Computed values

With r2SCAN+rVV10, we obtain for Fm3̄m Cu (110)/R3̄c RhF₃ (101̄4) (remark: this method failed a lab check: work of separation) an interface separation energy of 2.22 J m-2. With r2SCAN meta-GGA, we obtain for Nb₃Ga₂C (P4₁32) a heat of formation of -0.52 eV atom⁻¹. Calculations on CsMgAsS₃ (P2₁/m) with r2SCAN+rVV10 yield a ⟨q_Bader⟩(Cs) of 0.82 e, a ⟨q_Bader⟩(Mg) of 1.66 e, a ⟨q_Bader⟩(As) of 0.90 e and a ⟨q_Bader⟩(S) of -1.13 e. Calculations on the complex formed by a vacancy on the O sublattice and a F atom occupying an O lattice site (V_O–F_O) in cubic indium oxide with PBE0 yield a (2+/3+) defect level above the top of the valence band of 2.55 eV and a (+/2+) defect level above the top of the valence band of 2.65 eV. Calculations on NaBa₂SbO (P4/mmm) with DFT-LDA (remark: doubtful: the k-points may have missed a band edge, or a crossing of bands) yield a theoretical smallest valence-to-conduction band gap at the same k-point of 0.358 eV. With HSE06 hybrid DFT, we obtain for Sr₄As₂ClBr (P1) a heat of formation of -1.80 eV atom⁻¹. With r2SCAN meta-GGA, we obtain for BiRuS (P2₁/c) a static εr of 36.1. Calculations on HgNiSe2 (P63/m) with r2SCAN+rVV10 yield a largest site-resolved magnetic moment of 0.47 μ_B, a saturation magnetisation μ_0M_s of 0.00 T, a magnitude of the spin polarization at the Fermi level of 0.00 % and an energy gain of the FM state over the most stable alternative spin configuration of -5 meV per magnetic atom. With r2SCAN shifted to the HSE06 gap, we obtain for KTlReF6 (P-31c) a threshold energy for direct absorption of 1 per micrometer of 4.34 eV, a theoretical onset–gap separation (E_onset − E_gap) of 0.71 eV, a threshold energy for direct absorption of 10 per micrometer of 6.49 eV, an α_direct at λ = 589 nm of 0.00 per μm and an ideal solar cell efficiency for a 0.5 μm thick absorber with direct absorption only of 0.0 %. With r2SCAN meta-GGA, we obtain for Y₂Cu₂Sn (P4/mbm) a volume-normalized absorption cross section of a small nanosphere in water (400–700 nm) of 17 μm²/μm³ and a volume-normalized absorption cross section of a small nanosphere in water (700–1350 nm) of 5.1 μm²/μm³. Calculations on cadmium telluride (P6₄22) (temp. 300 K) with r2SCAN+rVV10 yield a median mean free path of heat carriers of 13 nm, a median vg of heat-carrying phonons of 1.4 km/s and a thermal-conductivity-weighted median phonon lifetime of 9.3 ps. Calculations on Ba₄ZnNb₃O₁₂ (Im3̄m) with r2SCAN meta-GGA yield a Ba-site Vzz of -2.01 ×10²¹ V/m², an asymmetry parameter of the electric field gradient at Ba of 0.00, an abs(CQ) for Ba of 11.4 MHz, a maximum barium nuclear quadrupole resonance (NQR) frequency of 5.72 MHz, a Zn-site Vzz of 0.00 ×10²¹ V/m² and a Nb-site Vzz of -12.3 ×10²¹ V/m². With r2SCAN meta-GGA, we obtain for PdNiIn2Bi (P3m1) an atomic volume of 20.7 A^3/atom. With r2SCAN+rVV10 with HSE06 band edges, we obtain for Pnma MgB₄ (100) with a Pnma Ni₂Si (101) overlayer (remark: this method failed a lab check: a barrier's change between two metals on one substrate) a barrier height ΦBn of 1.12 eV and a barrier height ΦBp of -0.44 eV. With r2SCAN+rVV10, we obtain for CsNaAl₂Br₈ (R3̄) an in-plane (ab) hole effective mass of 9.5 m0 and a mh* along c of 7.0 m0. With r2SCAN+rVV10 with HSE06 band edges, we obtain for Pnma Sb₂Se₃ (100) deposited on Pm3̄m CsPbF₃ (110) a hole barrier from Sb₂Se₃ into CsPbF₃ of -0.546 eV and an electron barrier from CsPbF₃ into Sb₂Se₃ of -1.97 eV. Calculations on La₄GeAsTe₂ (P2/m) with r2SCAN+rVV10 yield a shear modulus G of 36 GPa and a Young's modulus E of 91 GPa. Calculations on lead borophosphate(101̄0) surface (P3₁21) (terminated by O over O and PbP) with r2SCAN meta-GGA yield a shift of the outer O atoms toward the vacuum, relative to the slab midplane of 0.09 Å. With HSE06 hybrid DFT, we obtain for tin monoxide (P2₁2₁2₁) a theoretical energy gap of 1.25 eV. Experiment gives SnO (P4/nmm) a band gap of 0.7 eV (indirect, approximate). Calculations on V₃WAl₂C₂ (P3m1) with r2SCAN meta-GGA yield a phonon resistivity ρph perpendicular to c at room temperature of 14.93 μΩ cm and an average distance an electron travels between collisions at room temperature of 6.827 nm. With HSE06 hybrid DFT, we obtain for La₅AgS₈ (I4̄) a clamped-ion dielectric permittivity ε(∞) of 6.91, an index of refraction of 2.63, an optical anisotropy Δn of 0.015, an optical reflectivity at photon energies below Eg of 0.201 and a high-frequency polarizability α∞ of 52.7 Å³ per formula unit. With r2SCAN meta-GGA, we obtain for Pd₃PtS₄ (P4₂/m) an atomic volume of 17.3 A^3/atom. With r2SCAN+rVV10, we obtain for K₂Sr₁₄Ge₃Te₉(1̄21) surface (P1) (remark: may be polar) a surface energy of 0.62 J m-2. Calculations on AgZrBr₆ (C2/m) with r2SCAN+rVV10 yield an E_hull of 37 meV atom⁻¹, an atomization energy per atom of 3.32 eV atom⁻¹ and a mass density of 4.73 g/cm^3.